{"compound": "monoclinic AgCuGa2Te2S2", "space_group": "C2", "method": "r²SCAN+rVV10, harmonic", "upper bound over lower bound of the lowest forbidden phonon frequency range (DFT-r2SCAN, 1 if there is none)": 1.06, "zero-point vibrational energy (ZPVE) from the r2SCAN meta-GGA [meV atom⁻¹]": 29.5, "S_vib(298 K, r2SCAN) [J/(mol K)]": 300.8}
{"compound": "cubic Zr4N", "space_group": "Pm-3m", "method": "DFT-PBEsol", "lowest ω_opt(Γ) (< 0 if imaginary) [cm^-1]": 166.1, "mean coefficient of linear thermal expansion at T = 300 K [×10⁻⁶ K⁻¹]": 5.814, "overall Grueneisen parameter (T = 300 K)": 1.221, "C_P(T = 300 K) [J/(mol K)]": 114.40, "S at 298.15 K [J/(mol K)]": 150.45}